Calculated properties

* Cs2Li2RhO4 in Immm: r2SCAN density-of-states mass of conduction electrons 13 m₀, 300 K effective density of conduction-band states NC 1.2e+21 per cm³, splitting between the lowest CB and the next like-spin CB 0.38 eV, hole mass 5.8 m₀, hole density-of-states effective mass 6.9 m₀, NV (300 K) 4.5e+20 per cm³
* Hg2Te2O7 in C2/c: r2SCAN density-of-states mass of conduction electrons 2.0 m₀, 300 K effective density of conduction-band states NC 7.3e+19 per cm³, E_CB2 − E_CB1 0.13 eV, hole mass 8.0 m₀, hole density-of-states effective mass 11 m₀, NV (300 K) 8.7e+20 per cm³
* RbCeTe4 in P4/nbm: r2SCAN+rVV10 density-of-states mass of conduction electrons 7.0 m₀, 300 K effective density of conduction-band states NC 4.7e+20 per cm³, splitting between the lowest CB and the next like-spin CB 0.00 eV, hole mass 1.8 m₀, hole density-of-states effective mass 2.8 m₀, NV (300 K) 1.2e+20 per cm³
* Li2NpO4 in Pnma: r2SCAN density-of-states mass of conduction electrons 6.3 m₀, 300 K effective density of conduction-band states NC 4e+20 per cm³, splitting between the lowest CB and the next like-spin CB 0.00 eV, hole density-of-states effective mass 42 m₀, NV (300 K) 6.9e+21 per cm³, energy offset ΔE to the next same-spin valence band 0.00 eV
* Ba2Cu2SeSF2 in P4mm: r2SCAN density-of-states mass of conduction electrons 0.57 m₀, 300 K effective density of conduction-band states NC 1.1e+19 per cm³, E_CB2 − E_CB1 0.33 eV, hole mass 1.1 m₀, hole density-of-states effective mass 4.0 m₀, NV (300 K) 2e+20 per cm³
* Rb2TcI2Br4 in C2/m: r2SCAN+rVV10 density-of-states mass of conduction electrons 4.5 m₀, 300 K effective density of conduction-band states NC 2.4e+20 per cm³, splitting between the lowest CB and the next like-spin CB 0.00 eV, hole mass 1.3 m₀, hole density-of-states effective mass 3.3 m₀, NV (300 K) 1.5e+20 per cm³
* Ti3Ni4As4 in I-42m: r2SCAN density-of-states mass of conduction electrons 3.8 m₀, 300 K effective density of conduction-band states NC 1.9e+20 per cm³, E_CB2 − E_CB1 0.00 eV, hole mass 1.2 m₀, hole density-of-states effective mass 3.6 m₀, NV (300 K) 1.7e+20 per cm³
* CuZnP4O12 in C2/c: r2SCAN density-of-states mass of conduction electrons 18 m₀, 300 K effective density of conduction-band states NC 2e+21 per cm³, splitting between the lowest CB and the next like-spin CB 3.31 eV, hole density-of-states effective mass 19 m₀, NV (300 K) 2.1e+21 per cm³, energy offset ΔE to the next same-spin valence band 0.63 eV